[r²SCAN] Sr₂Au₄Ga₃Ge (P4̄m2): unscreened plasma energy of free electrons = 4.83 eV, least unscreened plasma energy over polarisations = 2.61 eV, lowest plasmon = 11.93 eV, plasmonic quality −ε1/ε2 at 633 nm = 0.72, sunlight absorbed by an opaque piece = 31 %, daylight through a 10 nm film = 28 %